Computed values

BLYP run on ZrIr2In (No. 139) finished: cell volume = 146.1 Å³, number of formula units Z = 2